Calculated properties

| Crystal | Space group | Theory | Result |
|---|---|---|---|
| Cs2Sr2BiAs | P4mm | r2SCAN+rVV10 | electron occupation of the 5p subshell per cesium atom 6.0; centre of gravity of the occupied Cs 5p states with respect to the top of the valence band -9.42 eV; electron occupation of the 6s subshell per bismuth atom 1.8; centre of gravity of the occupied Bi 6s states with respect to the top of the valence band -9.03 eV; electron occupation of the 6p subshell per bismuth atom 4.9; centre of gravity of the occupied Bi 6p states with respect to the top of the valence band -0.44 eV |
| Fe2Ni8Pd | C2/m | r²SCAN | electron occupation of the 3d subshell per iron atom 6.6; occupied Fe 3d band center relative to the Fermi level -3.53 eV; electron occupation of the 3d subshell per nickel atom 8.8; occupied Ni 3d band center relative to the Fermi level -2.25 eV; electron occupation of the 4d subshell per palladium atom 9.3; occupied Pd 4d band center relative to the Fermi level -3.68 eV |
| C7H15NO3 | P21 | r2SCAN+rVV10 | electron occupation of the 2p subshell per nitrogen atom 2.4; centre of gravity of the occupied N 2p states with respect to the top of the valence band -6.09 eV |
| AgPd(SO4)2 | P-1 | r²SCAN | electron occupation of the 4d subshell per silver atom 10; centre of gravity of the occupied Ag 4d states with respect to the top of the valence band -1.15 eV; electron occupation of the 4d subshell per palladium atom 8.2; centre of gravity of the occupied Pd 4d states with respect to the top of the valence band -3.03 eV; electron occupation of the 3p subshell per sulfur atom 1.2; centre of gravity of the occupied S 3p states with respect to the top of the valence band -7.05 eV |
| UCo2 | Fd-3m | r²SCAN | electron occupation of the 6d subshell per uranium atom 3.2; occupied U 6d band center relative to the Fermi level -3.30 eV; electron occupation of the 5f subshell per uranium atom 3.0; occupied U 5f band center relative to the Fermi level -1.40 eV; electron occupation of the 3d subshell per cobalt atom 7.8; occupied Co 3d band center relative to the Fermi level -2.22 eV |
| Pd8In2As | P4/mmm | r²SCAN | electron occupation of the 4d subshell per palladium atom 9.3; occupied Pd 4d band center relative to the Fermi level -2.74 eV; electron occupation of the 5s subshell per indium atom 1.1; occupied In 5s band center relative to the Fermi level -5.99 eV; electron occupation of the 5p subshell per indium atom 1.9; occupied In 5p band center relative to the Fermi level -3.63 eV |
| Rh4SnSi3 | Pm | r²SCAN | electron occupation of the 3p subshell per silicon atom 2.6; occupied Si 3p band center relative to the Fermi level -3.94 eV |
| C10H12La2O16 | P21/c | r2SCAN+rVV10 | electron occupation of the 5d subshell per lanthanum atom 1.1; centre of gravity of the occupied La 5d states with respect to the top of the valence band -3.78 eV; electron occupation of the 4f subshell per lanthanum atom 0.2; centre of gravity of the occupied La 4f states with respect to the top of the valence band -2.37 eV; electron occupation of the 1s subshell per hydrogen atom 0.6; centre of gravity of the occupied H 1s states with respect to the top of the valence band -5.56 eV |
| Ac(CN2)Br | P21/m | r²SCAN | electron occupation of the 6d subshell per actinium atom 1.2; centre of gravity of the occupied Ac 6d states with respect to the top of the valence band -2.98 eV; electron occupation of the 5f subshell per actinium atom 0.4; centre of gravity of the occupied Ac 5f states with respect to the top of the valence band -2.42 eV; electron occupation of the 2p subshell per carbon atom 1.9; centre of gravity of the occupied C 2p states with respect to the top of the valence band -4.44 eV |
| Sr2Zn(OH)6 | P21/c | r²SCAN | electron occupation of the 3d subshell per zinc atom 10; centre of gravity of the occupied Zn 3d states with respect to the top of the valence band -4.03 eV; electron occupation of the 2p subshell per oxygen atom 5.2; centre of gravity of the occupied O 2p states with respect to the top of the valence band -2.66 eV; electron occupation of the 1s subshell per hydrogen atom 0.3; centre of gravity of the occupied H 1s states with respect to the top of the valence band -5.51 eV |
| MgHf2Zr2 | C2/c | r²SCAN | electron occupation of the 5d subshell per hafnium atom 3.2; occupied Hf 5d band center relative to the Fermi level -1.36 eV; electron occupation of the 4d subshell per zirconium atom 3.2; occupied Zr 4d band center relative to the Fermi level -1.40 eV |
| LaNiAsO | P4/nmm | r²SCAN | electron occupation of the 5d subshell per lanthanum atom 1.4; occupied La 5d band center relative to the Fermi level -4.20 eV; electron occupation of the 4f subshell per lanthanum atom 0.2; occupied La 4f band center relative to the Fermi level -3.35 eV; electron occupation of the 3d subshell per nickel atom 8.9; occupied Ni 3d band center relative to the Fermi level -2.25 eV |
| KB5O7(OH)2·H2O | P21/c | r2SCAN+rVV10 | electron occupation of the 2p subshell per oxygen atom 4.9; centre of gravity of the occupied O 2p states with respect to the top of the valence band -2.80 eV |
| Li4CePu3S8 | R-3m | r²SCAN | electron occupation of the 5d subshell per cerium atom 1.8; electron occupation of the 4f subshell per cerium atom 1.2; centre of gravity of the occupied Ce 4f states with respect to the top of the valence band -0.35 eV; electron occupation of the 6d subshell per plutonium atom 2.0; electron occupation of the 5f subshell per plutonium atom 5.3; centre of gravity of the occupied Pu 5f states with respect to the top of the valence band -1.09 eV |
| Na2TlSbBr6 | R3 | r2SCAN+rVV10 | electron occupation of the 4p subshell per bromine atom 5.5; centre of gravity of the occupied Br 4p states with respect to the top of the valence band -2.09 eV |
| La2Pd3InSn4 | P-4m2 | r²SCAN | electron occupation of the 5d subshell per lanthanum atom 2.1; occupied La 5d band center relative to the Fermi level -2.27 eV; electron occupation of the 4f subshell per lanthanum atom 0.2; occupied La 4f band center relative to the Fermi level -1.55 eV; electron occupation of the 4d subshell per palladium atom 9.3; occupied Pd 4d band center relative to the Fermi level -3.38 eV |
| Ni3Pt4Si | I4/mmm | r²SCAN | electron occupation of the 3d subshell per nickel atom 8.8; occupied Ni 3d band center relative to the Fermi level -1.90 eV; electron occupation of the 5d subshell per platinum atom 9.0; occupied Pt 5d band center relative to the Fermi level -4.02 eV; electron occupation of the 3p subshell per silicon atom 2.8; occupied Si 3p band center relative to the Fermi level -5.68 eV |
| Sr2Ag6ZnGa | C2/m | r²SCAN | electron occupation of the 4d subshell per silver atom 9.9; occupied Ag 4d band center relative to the Fermi level -5.06 eV; electron occupation of the 3d subshell per zinc atom 10; occupied Zn 3d band center relative to the Fermi level -7.53 eV; electron occupation of the 4s subshell per gallium atom 1.5; occupied Ga 4s band center relative to the Fermi level -6.33 eV |
| Zn4Se3S | R3m | r²SCAN | electron occupation of the 3d subshell per zinc atom 10; centre of gravity of the occupied Zn 3d states with respect to the top of the valence band -6.44 eV; electron occupation of the 4p subshell per selenium atom 5.2; centre of gravity of the occupied Se 4p states with respect to the top of the valence band -2.50 eV; electron occupation of the 3p subshell per sulfur atom 5.2; centre of gravity of the occupied S 3p states with respect to the top of the valence band -2.96 eV |
| FrGdHgSe3 | Cmcm | r2SCAN+rVV10 | electron occupation of the 5d subshell per gadolinium atom 1.8; electron occupation of the 4f subshell per gadolinium atom 7.1; centre of gravity of the occupied Gd 4f states with respect to the top of the valence band -4.58 eV; electron occupation of the 5d subshell per mercury atom 9.9; centre of gravity of the occupied Hg 5d states with respect to the top of the valence band -6.62 eV; electron occupation of the 4p subshell per selenium atom 4.8 |
| KH7C3O3 | C2/m | r2SCAN+rVV10 | electron occupation of the 3p subshell per potassium atom 6.0; centre of gravity of the occupied K 3p states with respect to the top of the valence band -11.87 eV; electron occupation of the 1s subshell per hydrogen atom 0.6; centre of gravity of the occupied H 1s states with respect to the top of the valence band -5.43 eV; electron occupation of the 2p subshell per carbon atom 2.6; centre of gravity of the occupied C 2p states with respect to the top of the valence band -5.54 eV |
| FeCo5In4 | P4/mmm | r²SCAN | electron occupation of the 3d subshell per iron atom 6.6; occupied Fe 3d band center relative to the Fermi level -3.18 eV; electron occupation of the 3d subshell per cobalt atom 8.0; occupied Co 3d band center relative to the Fermi level -1.74 eV; electron occupation of the 5s subshell per indium atom 1.1; occupied In 5s band center relative to the Fermi level -6.67 eV |
| Ti4RhIr2 | R-3m | r²SCAN | electron occupation of the 3d subshell per titanium atom 2.8; occupied Ti 3d band center relative to the Fermi level -2.60 eV; electron occupation of the 4d subshell per rhodium atom 8.3; occupied Rh 4d band center relative to the Fermi level -3.59 eV; electron occupation of the 5d subshell per iridium atom 7.9; occupied Ir 5d band center relative to the Fermi level -3.96 eV |
| CaLaBiO | P4/nmm | r2SCAN+rVV10 | electron occupation of the 6p subshell per bismuth atom 4.4; occupied Bi 6p band center relative to the Fermi level -1.19 eV; electron occupation of the 2p subshell per oxygen atom 4.8; occupied O 2p band center relative to the Fermi level -4.38 eV |